## Pt6InGe [P4/mmm, #123]
HISS+SOC results
volume of the conventional unit cell: 122.7 Å³
number of formula units Z: 1